At the DFT-r2SCAN level, Mn3ZnGa2 [P4/mmm] shows a cohesive energy of 2.98 eV/atom, a states at Fermi level of 0.47 per eV per atom, an unenhanced Sommerfeld coefficient of 6.60 mJ/(mol K²) and a density of 7.26 g/cm³. According to DFT-r2SCAN, monoclinic In₆Ga₅Sn [C2/m] has a cohesive energy of 2.58 eV/atom, a states at Fermi level of 0.42 per eV per atom, an unenhanced Sommerfeld coefficient of 11.8 mJ/(mol K²), a density of 6.81 g/cm³ and a formation energy with spin-orbit coupling of 0.075 eV/atom. At the DFT-r2SCAN level, Ti4Mn2In5 [P2/m] shows a cohesive energy of 3.58 eV/atom, a states at Fermi level of 0.53 per eV per atom, an unenhanced Sommerfeld coefficient of 13.6 mJ/(mol K²) and a density of 6.99 g/cm³.